DFT results

## AgSO₃F (silver fluorosulfate) in P2₁
r2SCAN meta-GGA results
average electron effective mass: 0.54 mₑ

## LaCr2P2 in I4/mmm
r2SCAN meta-GGA results
450 nm reflectance: 40 %
550 nm reflectance: 47 %
633 nm reflectance: 46 %
650 nm reflectance: 46 %